phonons at Γ and the response to a field (r2SCAN) predicts that ordered CdSiAs$_{0.5}$P$_{1.5}$ in C2 has a static permittivity entered in the AMSET transport calculation of 12.5 and a ħω_po of 35 meV.

r²SCAN gives Nb2Pd8Ga in Immm a principal EFG component V$_{zz}$ at the Nb site of -5.40 ×10²¹ V/m², a Nb-site field-gradient asymmetry parameter of 0.54, a magnitude of the Nb quadrupole coupling constant of 41.8 MHz, a highest pure quadrupole resonance frequency of niobium of 6.81 MHz, a principal EFG component V$_{zz}$ at the Ga site of 5.32 ×10²¹ V/m² and a Ga-site field-gradient asymmetry parameter of 0.86.

TASK predicts that ordered CaSe$_{0.5}$Te$_{0.5}$ in R$\bar{3}$m has a theoretical bandgap energy of 2.81 eV.

r²SCAN gives Pd$_2$Au$_2$Zn in C2/m an unscreened Drude plasma energy of 6.22 eV, a minimum unscreened ħω_p over polarizations of 5.54 eV, a −Re(ε)/Im(ε) at a wavelength of 633 nm of 0.49, a solar absorptance of an opaque sample of 33 %, a visible light transmittance of a 10 nm film of 31 % and an energy width ΔE of the hyperbolic window of 0.00 eV.

r2SCAN+U predicts that NaCoF$_4$ in P2$_1$/c has a magnetic moment of 0.00 Bohr magnetons per atom.

r²SCAN gives ZnGaAsS in R3m a theoretical bandgap energy of 1.49 eV.

MACE-MPA-0 (machine-learned potential) predicts that Pd2Cu3In2 in C2/m has a shear modulus (VRH average) of 31.20 GPa, a Young's modulus E in the Hill approximation of 85.56 GPa, a VRH Poisson's ratio of 0.371, an isotropic aggregate V$_P$ of 3.980 km/s, a shear sound speed (polycrystalline) of 1.802 km/s and a θ$_D$ from elastic constants of 241.9 K.

r²SCAN gives Pd$_8$Al$_2$B in C2/m an unscreened Drude plasma energy of 4.62 eV, a minimum unscreened ħω_p over polarizations of 4.41 eV, a −Re(ε)/Im(ε) at a wavelength of 633 nm of 0.28, a solar absorptance of an opaque sample of 36 %, a visible light transmittance of a 10 nm film of 26 % and an energy width ΔE of the hyperbolic window of 0.00 eV.